Computed values

| formula | symmetry | case | measured | functional | result |
|---|---|---|---|---|---|
| Nd2Ti2O5Se2 | I4/mmm, #139 | - | - | HSE06 hybrid DFT | density 5.72 g/cc |
| CsPbPS4 | Pnma, #62 | - | - | r2SCAN meta-GGA | density 4.10 g/cc; cohesive energy 3.52 eV/atom |
| PbBi2CdO6 | R-3 | - | - | vdW-DF3-opt2 | density 8.69 g/cc |
| W9Al2Si | Immm, #71 | - | - | r2SCAN meta-GGA | density 15.65 g/cc; energy relative to competing phases 246 meV atom⁻¹; cohesive energy 6.81 eV/atom; D(EF) 0.66 per eV per atom |
| Sr3BeO4 | R-3c, #167 | - | - | r2SCAN meta-GGA | density 4.79 g/cc; energy relative to competing phases 5 meV atom⁻¹; cohesive energy 5.54 eV/atom |
| Sr2AgCd | Fm-3m, #225 | - | - | r2SCAN meta-GGA | density 5.25 g/cc; energy relative to competing phases 57 meV atom⁻¹; D(EF) 0.81 per eV per atom |
| BAsH2 | P2_13, #198 | - | - | r2SCAN meta-GGA | density 3.39 g/cc; energy relative to competing phases 46 meV atom⁻¹; cohesive energy 3.45 eV/atom |
| NdFeO3 | Pnma | - | density 6.96 g/cm³ (single crystal, X-ray density, X-ray diffraction) | HSE06 hybrid DFT | density 6.95 g/cc |
| TaSbO3 | P1 | no spin | - | r2SCAN+D4 | density 7.61 g/cc |
| NaAlH4 | Cmcm | - | NaAlH4 (tetragonal, I41/a): density 1.28 g/cm³ | r2SCAN meta-GGA | density 1.44 g/cc; energy relative to competing phases 10 meV atom⁻¹; cohesive energy 2.53 eV/atom |
| Rb3CrSe4 | Fmm2, #42 | - | - | r2SCAN meta-GGA | density 3.73 g/cc; energy relative to competing phases 89 meV atom⁻¹; cohesive energy 2.99 eV/atom; D(EF) 0.69 per eV per atom |
| scandium oxybromide | Pmmn, #59 | - | - | r2SCAN+D4 | density 3.83 g/cc; energy relative to competing phases -32 meV atom⁻¹ |